Task: estimate the r2SCAN+rVV10 result for glassy silicon yttrium aluminum oxynitride (Y/(Si+Y+Al) = 0.25, Al/(Si+Y+Al) = 0.12, N/(N+O) = 0.23) (remark: a learned potential made the glass; this method failed its lab check; its conductivities tend to be low).
Answer: AF thermal conductivity at 100 K 0.414 W/m-K, AF thermal conductivity at 150 K 0.592 W/m-K, AF thermal conductivity at 200 K 0.721 W/m-K, AF thermal conductivity at 250 K 0.814 W/m-K, AF thermal conductivity at 400 K 0.978 W/m-K and AF thermal conductivity at 500 K 1.04 W/m-K

Task: estimate the r2SCAN+rVV10 result for glassy Hf0.54Ti0.24Zr0.22O2 (remark: a learned potential made the glass; this method failed its lab check; its conductivities tend to be low).
Answer: AF thermal conductivity at 600 K 1.08 W/m-K

Task: estimate the r2SCAN+rVV10 result for glassy Sb0.44Se0.56 (remark: a learned potential made the glass; this method failed its lab check; its conductivities tend to be low).
Answer: AF thermal conductivity at 100 K 0.156 W/m-K, AF thermal conductivity at 150 K 0.167 W/m-K, AF thermal conductivity at 200 K 0.171 W/m-K, AF thermal conductivity at 250 K 0.173 W/m-K, AF thermal conductivity at 400 K 0.176 W/m-K and AF thermal conductivity at 500 K 0.176 W/m-K

Q: What does r2SCAN+rVV10 give for amorphous C58H32B10 at 2.536 g/cm³ (remark: a learned potential made the glass; the glass is under strong stress; this method failed its lab check; its conductivities tend to be low)?
A: The AF thermal conductivity at 100 K is 0.431 W/m-K, the AF thermal conductivity at 150 K is 0.788 W/m-K, the AF thermal conductivity at 200 K is 1.13 W/m-K, the AF thermal conductivity at 250 K is 1.43 W/m-K, the AF thermal conductivity at 400 K is 2.08 W/m-K and the AF thermal conductivity at 500 K is 2.35 W/m-K.

Q: What does r2SCAN+rVV10 give for glassy Ge0.47As0.16Se0.37 (remark: a learned potential made the glass; this method failed its lab check; its conductivities tend to be low)?
A: The AF thermal conductivity at 100 K is 0.188 W/m-K, the AF thermal conductivity at 150 K is 0.203 W/m-K, the AF thermal conductivity at 200 K is 0.210 W/m-K, the AF thermal conductivity at 250 K is 0.213 W/m-K, the AF thermal conductivity at 400 K is 0.217 W/m-K and the AF thermal conductivity at 500 K is 0.218 W/m-K.

Q: What does r2SCAN+rVV10 give for glassy Zr0.67Ge0.05Te0.28O2 (remark: a learned potential made the glass; this method failed its lab check; its conductivities tend to be low)?
A: The AF thermal conductivity at 600 K is 0.930 W/m-K.

Task: estimate the r2SCAN+rVV10 result for glassy Al0.5Nb0.35Ti0.15O1.93 (remark: a learned potential made the glass; this method failed its lab check; its conductivities tend to be low).
Answer: AF thermal conductivity at 600 K 1.27 W/m-K

Task: estimate the r2SCAN+rVV10 result for amorphous La39Hf32Al29 oxide (remark: a learned potential made the glass; this method failed its lab check; its conductivities tend to be low).
Answer: AF thermal conductivity at 600 K 0.868 W/m-K

Task: estimate the r2SCAN+rVV10 result for glassy Al0.5Si0.2Hf0.18La0.12O1.69 (remark: a learned potential made the glass; this method failed its lab check; its conductivities tend to be low).
Answer: AF thermal conductivity at 600 K 1.06 W/m-K

Q: What does r2SCAN+rVV10 give for glassy In0.14Sb0.1Te0.76 (remark: a learned potential made the glass; this method failed its lab check; its conductivities tend to be low)?
A: The AF thermal conductivity at 600 K is 0.139 W/m-K.

Task: estimate the r2SCAN+rVV10 result for glassy hafnium silicon oxynitride (Si/(Hf+Si) = 0.46, N/(N+O) = 0.5) (remark: a learned potential made the glass; this method failed its lab check; its conductivities tend to be low).
Answer: AF thermal conductivity at 600 K 0.859 W/m-K

Q: What does r2SCAN+rVV10 give for glassy As0.05Te0.28Se0.67 (remark: a learned potential made the glass; this method failed its lab check; its conductivities tend to be low)?
A: The AF thermal conductivity at 100 K is 0.127 W/m-K, the AF thermal conductivity at 150 K is 0.132 W/m-K, the AF thermal conductivity at 200 K is 0.133 W/m-K, the AF thermal conductivity at 250 K is 0.134 W/m-K, the AF thermal conductivity at 400 K is 0.135 W/m-K and the AF thermal conductivity at 500 K is 0.135 W/m-K.

Task: estimate the r2SCAN+rVV10 result for amorphous B47N41H12 at 2.816 g/cm³ (remark: a learned potential made the glass; the glass is under strong stress; this method failed its lab check; its conductivities tend to be low).
Answer: AF thermal conductivity at 100 K 0.445 W/m-K, AF thermal conductivity at 150 K 0.839 W/m-K, AF thermal conductivity at 200 K 1.23 W/m-K, AF thermal conductivity at 250 K 1.59 W/m-K, AF thermal conductivity at 400 K 2.33 W/m-K and AF thermal conductivity at 500 K 2.63 W/m-K

Task: estimate the r2SCAN+rVV10 result for glassy Zn0.74Hf0.15Sn0.11O1.26 (remark: a learned potential made the glass; this method failed its lab check; its conductivities tend to be low).
Answer: AF thermal conductivity at 100 K 0.459 W/m-K, AF thermal conductivity at 150 K 0.598 W/m-K, AF thermal conductivity at 200 K 0.694 W/m-K, AF thermal conductivity at 250 K 0.761 W/m-K, AF thermal conductivity at 400 K 0.861 W/m-K and AF thermal conductivity at 500 K 0.891 W/m-K

Task: estimate the r2SCAN+rVV10 result for glassy Sn0.63Ge0.27Zn0.1O1.9 (remark: a learned potential made the glass; this method failed its lab check; its conductivities tend to be low).
Answer: AF thermal conductivity at 600 K 0.852 W/m-K

Q: What does r2SCAN+rVV10 give for glassy Te-Si (40 at.% Si, balance Te) (remark: a learned potential made the glass; this method failed its lab check; its conductivities tend to be low)?
A: The AF thermal conductivity at 100 K is 0.112 W/m-K, the AF thermal conductivity at 150 K is 0.120 W/m-K, the AF thermal conductivity at 200 K is 0.124 W/m-K, the AF thermal conductivity at 250 K is 0.127 W/m-K, the AF thermal conductivity at 400 K is 0.130 W/m-K and the AF thermal conductivity at 500 K is 0.130 W/m-K.

Task: estimate the r2SCAN+rVV10 result for amorphous Nb34Zr30Y20Sc16 oxide (remark: a learned potential made the glass; this method failed its lab check; its conductivities tend to be low).
Answer: AF thermal conductivity at 600 K 1.12 W/m-K

Task: estimate the r2SCAN+rVV10 result for glassy Ga0.08Ge0.12Sb0.14Te0.66 (remark: a learned potential made the glass; this method failed its lab check; its conductivities tend to be low).
Answer: AF thermal conductivity at 600 K 0.145 W/m-K

Task: estimate the r2SCAN+rVV10 result for glassy Al0.6Zr0.29Lu0.11O1.64 (remark: a learned potential made the glass; this method failed its lab check; its conductivities tend to be low).
Answer: AF thermal conductivity at 100 K 0.441 W/m-K, AF thermal conductivity at 150 K 0.663 W/m-K, AF thermal conductivity at 200 K 0.834 W/m-K, AF thermal conductivity at 250 K 0.960 W/m-K, AF thermal conductivity at 400 K 1.17 W/m-K and AF thermal conductivity at 500 K 1.24 W/m-K

Task: estimate the r2SCAN+rVV10 result for amorphous Zn69Ga22In9 oxide (remark: a learned potential made the glass; this method failed its lab check; its conductivities tend to be low).
Answer: AF thermal conductivity at 100 K 0.465 W/m-K, AF thermal conductivity at 150 K 0.589 W/m-K, AF thermal conductivity at 200 K 0.670 W/m-K, AF thermal conductivity at 250 K 0.724 W/m-K, AF thermal conductivity at 400 K 0.806 W/m-K and AF thermal conductivity at 500 K 0.831 W/m-K

Task: estimate the r2SCAN+rVV10 result for glassy yttrium hafnium oxynitride (Hf/(Y+Hf) = 0.45, N/(N+O) = 0.27) (remark: a learned potential made the glass; this method failed its lab check; its conductivities tend to be low).
Answer: AF thermal conductivity at 100 K 0.437 W/m-K, AF thermal conductivity at 150 K 0.586 W/m-K, AF thermal conductivity at 200 K 0.693 W/m-K, AF thermal conductivity at 250 K 0.766 W/m-K, AF thermal conductivity at 400 K 0.880 W/m-K and AF thermal conductivity at 500 K 0.914 W/m-K

Task: estimate the r2SCAN+rVV10 result for glassy Ta0.58Ge0.3Zr0.12O2.29 (remark: a learned potential made the glass; this method failed its lab check; its conductivities tend to be low).
Answer: AF thermal conductivity at 100 K 0.333 W/m-K, AF thermal conductivity at 150 K 0.437 W/m-K, AF thermal conductivity at 200 K 0.510 W/m-K, AF thermal conductivity at 250 K 0.564 W/m-K, AF thermal conductivity at 400 K 0.659 W/m-K and AF thermal conductivity at 500 K 0.691 W/m-K

Task: estimate the r2SCAN+rVV10 result for amorphous Si65N18O9C8 at 2.671 g/cm³ (remark: a learned potential made the glass; this method failed its lab check; its conductivities tend to be low).
Answer: AF thermal conductivity at 600 K 0.961 W/m-K